Calculated properties

compound & symmetry & measured & method & remark & result \\
\hline
AmPdH3 & Pm-3m & - & r²SCAN & One compound that might be among its lowest competing phases, Am10Pd21 (structure by analogy, space group C2/m, with 62 atoms in its primitive cell), went uncalculated, so the energy above the hull may be too low & energy above hull 0.0 meV/atom \\
CrPaTe4 & C2/m & - & r2SCAN+rVV10 & - & energy above hull 53 meV/atom; cohesive energy 4.13 eV/atom; density 6.81 g/cm³; formation energy with spin-orbit coupling -0.709 eV/atom \\
Ba2SrPt & Cmmm, No. 65 & - & r2SCAN+rVV10 & - & energy above hull 47 meV/atom; cohesive energy 3.62 eV/atom; density 4.77 g/cm³; formation energy with spin-orbit coupling -0.458 eV/atom \\
K2VCl4F2 & C2/m, No. 12 & - & r2SCAN+U & - & energy above hull 14 meV/atom; density 2.56 g/cm³ \\
CaTiIrO6 & P-31c, No. 163 & - & r²SCAN & - & energy above hull 39 meV/atom; cohesive energy 5.63 eV/atom; density 5.49 g/cm³; formation energy with spin-orbit coupling -2.205 eV/atom \\
Rb3AsF6 & R3, No. 146 & - & r²SCAN & - & energy above hull 61 meV/atom; cohesive energy 3.70 eV/atom; density 3.77 g/cm³ \\
ZnIn2Cl8 & C2/m & - & r2SCAN+rVV10 & - & energy above hull 32 meV/atom; cohesive energy 3.01 eV/atom; density 3.53 g/cm³ \\
Cs2KZn2F7 & I4/mmm, No. 139 & - & r²SCAN & - & energy above hull 8 meV/atom; cohesive energy 3.77 eV/atom; density 4.80 g/cm³ \\
CoFeBrCl4 & C2/m & - & r2SCAN+U+rVV10 & - & energy above hull 109 meV/atom; density 2.79 g/cm³ \\
Ba2HoCu3O6 & P4/mmm, No. 123 & - & r²SCAN & 4f levels left out & energy above hull 0.0 meV/atom; density 6.89 g/cm³; net moment without 4f moments 0.00 μB per formula unit \\
Sr3VN3 & P6_3/m, No. 176 & - & r²SCAN & - & energy above hull 70 meV/atom; cohesive energy 4.58 eV/atom; density 4.28 g/cm³ \\
beta-Cu2P2O7 & C2/m & Cu2P2O7 (C2/c): density = 4.15 g/cm³ & r2SCAN+U & - & energy above hull 0.0 meV/atom; density 4.14 g/cm³ \\
RbK2GdF6 & C2/m, No. 12 & - & r²SCAN & - & energy above hull 54 meV/atom; cohesive energy 4.67 eV/atom; density 3.53 g/cm³ \\
Ba3CeAl2O8 & P-3m1, No. 164 & - & r²SCAN & - & energy above hull 55 meV/atom; cohesive energy 6.10 eV/atom; density 5.39 g/cm³ \\
K2CdGeBr6 & R3, No. 146 & - & r2SCAN+rVV10 & - & energy above hull 45 meV/atom; cohesive energy 2.87 eV/atom; density 3.94 g/cm³ \\
Ba4AuO & I4_1/a, No. 88 & - & r²SCAN & - & energy above hull 99 meV/atom; cohesive energy 3.51 eV/atom; density 5.25 g/cm³; formation energy with spin-orbit coupling -1.111 eV/atom \\
TlEr2Cu3S5 & Cmcm, No. 63 & - & r²SCAN & 4f levels left out & energy above hull 0.0 meV/atom; density 6.77 g/cm³; formation energy with spin-orbit coupling -1.277 eV/atom \\
Na4Ce3TbS8 & R-3m, No. 166 & - & r²SCAN & - & energy above hull 4 meV/atom; density 3.95 g/cm³; net moment without the 4f moments of Tb 3 μB per formula unit \\
Rb6MnI8 & R-3, No. 148 & - & r2SCAN+U+rVV10 & - & energy above hull 31 meV/atom; density 3.95 g/cm³; formation energy with spin-orbit coupling -1.496 eV/atom \\
LiCe2Ag3S6 & C2/m & - & r²SCAN & - & energy above hull 51 meV/atom; cohesive energy 4.21 eV/atom; density 5.30 g/cm³ \\
K5TlF8 & I-4 & - & r²SCAN & - & energy above hull 30 meV/atom; cohesive energy 3.66 eV/atom; density 4.16 g/cm³; formation energy with spin-orbit coupling -2.699 eV/atom \\
Co3PaO6 & P-1 & - & r2SCAN+U & - & energy above hull 253 meV/atom; density 5.44 g/cm³; formation energy with spin-orbit coupling -1.970 eV/atom \\
Ca4CdTe5 & R-3m & - & r2SCAN+rVV10 & - & energy above hull 43 meV/atom; cohesive energy 3.87 eV/atom; density 4.86 g/cm³; formation energy with spin-orbit coupling -1.593 eV/atom \\
K3Cd2Cl2F5 & I4/mmm, No. 139 & - & r²SCAN & - & energy above hull 8 meV/atom; cohesive energy 3.48 eV/atom; density 3.56 g/cm³ \\